Simulation summary

At the r²SCAN, for the best-conducting or the mean polarisation level, In2 Mg1 Y3 [Cmmm, No. 65] (remark: above a zero of ε1 at 0.58 eV that is too damped to count) shows a first plasmon energy Ep (best-conducting or mean polarisation) of 12.25 eV.

According to r²SCAN+rVV10 shifted to the HSE06 gap, Br8 Na1 Sb1 Sn2 [P2/m, No. 10] has a calculated energy difference ΔE (absorption onset minus band gap) of 0.52 eV, a direct absorption edge (α = 10 μm⁻¹) of 2.65 eV, a direct absorption coefficient at 589 nm of 0.00 per μm and a η_max of an ideal 0.5 μm thick solar cell (direct transitions only) of 8.9 %.

At the r²SCAN with HSE06 band edges level, the point defect V_{Mo} in Al2 Mo1 O6 [P42/mnm, No. 136] (at the defect's most favorable μ limit) shows a defect formation energy ΔHD,q (q = +1, EF = EV) of 8.92 eV, a defect formation energy ΔHD,q (q = -1, EF = EV) of 11.63 eV, a defect formation energy ΔHD,q (q = -2, EF = EV) of 13.48 eV, a defect formation energy ΔHD,q (q = -3, EF = EV) of 15.72 eV, a defect formation energy ΔHD,q (q = -4, EF = EV) of 18.23 eV and a defect formation energy ΔHD,q (q = -5, EF = EV) of 20.57 eV.

At the r²SCAN+U level, Cs1 F6 K1 W1 [P-31c, No. 163] shows a mean atomic volume of 22.8 Å³/atom.

According to r²SCAN with HSE06 band edges, the point defect V_{Be} in stannite Cu2BeSnS4 (remark: further charges may be stable) has a no. of unpaired electrons for defect charge -1 of 1 and a no. of unpaired electrons for defect charge -2 of 0.00.

According to DFT-r2SCAN, Al2 Co3 Ga2 [R-3m, No. 166] has a current spin polarization (I_maj − I_min)/(I_maj + I_min) of 0.00 %, a lowest intraband plasma frequency over all polarization directions of 2.30 eV, a max. eigenvalue of the ωp tensor of 3.42 eV, a product of bulk resistivity and electron mean free path of 18.8 10⁻¹⁶ Ω m², a resistivity–mean free path product along the most favorable axis of 15.9 10⁻¹⁶ Ω m² and a ρλ along the worst axis of 29.6 10⁻¹⁶ Ω m².

At the DFT-r2SCAN level, Ba1 Pt4 Si4 [I4/m, No. 87] shows an E_f of -0.88 eV per atom.

At the r²SCAN+rVV10 level, orthorhombic CaZrO3(001)/orthorhombic Sr2Nb2O7(010) shows a work of separation (WoS) of 1.12 J m⁻², a shortest film–substrate distance of 2.33 angstrom and an interface dipole of -0.0799 eV.